First-principles data

We ran PET-OMAD-S (machine-learned potential) on K2AgInCl6 in Fm-3m, cubic and found that its unit cell volume is 1082 Å³, its number of formula units Z is 4 and its volume per atom is 27.05 Å³.
When W4GeC2As in P-6m2, hexagonal is calculated with MACE-MPA-0 (machine-learned potential), the unit cell volume (8 atoms) is 104.4 Å³.
We ran r2SCAN on BaNb2V2O10 in R-3m and found that its unit cell volume (hexagonal axes) is 717.3 Å³ and its number of atoms in the cell is 45.
When VMn2Ga in Fm-3m is calculated with r2SCAN (remark: doubtful), the unit cell volume (Z = 4) is 221.7 Å³.